First-principles data

Q: What does LDA give for 4H-Ge in P63/mmc?
A: The unit-cell volume is 174.4 Å³ and the number of atoms in the cell is 8.

Task: estimate the PBEsol result for Ga2Al3P2Sb3 in #160.
Answer: unit-cell volume (hexagonal axes) 756.7 Å³, number of formula units Z 3 and volume per atom 25.22 Å³

Q: What does PBEsol give for PbCd5Se4Te2 in #156?
A: The unit-cell volume (Z = 1) is 381.9 Å³.

Task: estimate the PET-OMAD-S (machine-learned potential) result for Ir2PtAl4 in #166.
Answer: unit-cell volume (hexagonal axes) 312.1 Å³ and number of atoms in the cell 21

Task: estimate the WC result for InGaS2 in #15.
Answer: unit-cell volume (16 atoms) 368.6 Å³

Q: What does PET-OMAD-S (machine-learned potential) give for Si5C in I-4m2?
A: The unit-cell volume (Z = 2) is 196.1 Å³ and the volume per atom is 16.34 Å³.

Task: estimate the PBEsol result for YTaSb in P4/nmm.
Answer: unit-cell volume (Z = 2) 134.9 Å³

Q: What does r²SCAN give for La2CuAuZn4Ge2 in #38?
A: The unit-cell volume is 389.1 Å³ and the number of atoms in the cell is 20.

Task: estimate the PET-OMat-S (machine-learned potential) result for Cu2Ga2Te3S in #5.
Answer: unit-cell volume 410.5 Å³ and number of formula units Z 2

Task: estimate the r2SCAN+rVV10 result for Y3GaO6 in #36.
Answer: unit-cell volume (40 atoms) 525.6 Å³ and volume per atom 13.14 Å³

Task: estimate the MACE-MPA-0 (machine-learned potential) result for palmierite-type Ba3Nb2O8.
Answer: unit-cell volume (hexagonal axes, Z = 3) 716.3 Å³

Q: What does PBEsol give for GeSn3O8 in #12?
A: The unit-cell volume is 275.4 Å³ and the number of formula units Z is 2.

Task: estimate the PBEsol result for Nb3Cr5 in #229.
Answer: unit-cell volume 217.2 Å³ and number of atoms in the cell 16

Task: estimate the HISS+SOC result for stannite-type Cu2HgSiTe4.
Answer: unit-cell volume (Z = 2) 444.9 Å³ and volume per atom 27.81 Å³

Task: estimate the LDA result for Hf2CTe in P63/mmc.
Answer: unit-cell volume (Z = 2) 133.4 Å³ and volume per atom 16.68 Å³

Q: What does MACE-MPA-0 (machine-learned potential) give for GdB5C in #99?
A: The unit-cell volume is 66.70 Å³ and the number of atoms in the cell is 7.

Task: estimate the optB88-vdW result for CsScSeTe in #160.
Answer: unit-cell volume (hexagonal axes) 388.3 Å³ and number of atoms in the cell 12

Task: estimate the PBEsol result for ZnCdGaSc3O8 in #160.
Answer: unit-cell volume (hexagonal axes, Z = 3) 502.1 Å³

Q: What does r²SCAN give for Ga4O3 in #19?
A: The unit-cell volume is 860.2 Å³ and the number of formula units Z is 8.

Task: estimate the r2SCAN+rVV10 result for Cs3LaPm2Te6 in #12.
Answer: unit-cell volume (24 atoms) 992.2 Å³

Q: What does SevenNet-0 (machine-learned potential) give for Mo2RuIrO8 in Cmmm (remark: doubtful: it relaxed to a cell whose proportions differ from the given one's by over 8%)?
A: The unit-cell volume (24 atoms) is 275.1 Å³ and the volume per atom is 11.46 Å³.

Task: estimate the r²SCAN result for AgCu8Se6 in R-3.
Answer: unit-cell volume (hexagonal axes) 834.3 Å³ and number of atoms in the cell 45

Q: What does MS-PBEl give for SrHOCl in #186?
A: The unit-cell volume (8 atoms) is 156.8 Å³.

Q: What does RPBE give for CuRhAl2 in #123?
A: The unit-cell volume is 54.96 Å³ and the number of atoms in the cell is 4.